r2SCAN meta-GGA gives Y3PtAu2 (space group #123) an unscreened free-carrier plasma energy ħω_p of 5.53 eV, a minimum unscreened plasma energy over polarizations of 5.13 eV, a first (lowest) plasmon energy of 12.02 eV, a localized surface plasmon resonance quality factor −ε_1/ε_2 at 633 nm of 0.88, a percentage of solar radiation absorbed by an opaque slab of 37 % and a luminous transmittance of a 10 nm thick film of 57 %.
r2SCAN meta-GGA predicts that CaScAg2 (space group #123) has an unscreened free-carrier plasma energy ħω_p of 5.01 eV, a minimum unscreened plasma energy over polarizations of 4.51 eV, a first (lowest) plasmon energy of 10.74 eV, a localized surface plasmon resonance quality factor −ε_1/ε_2 at 633 nm of 0.54, a percentage of solar radiation absorbed by an opaque slab of 37 % and a luminous transmittance of a 10 nm thick film of 45 %.
r²SCAN+SOC predicts that Zr2TiIn (space group #12) has a magnetocrystalline anisotropy constant of 0.13 MJ/m³ and a magnetocrystalline anisotropy (MCA) of 0.070 meV per magnetic atom.
r²SCAN+rVV10 gives Cs3PaPu3Se8 (space group #166) an energy above hull (E_hull) of 2 meV per atom, an atomisation energy per atom of 4.60 eV/atom, a theoretical density of 6.21 g/cm3 and an energy of formation including the spin-orbit interaction of -1.783 eV/atom.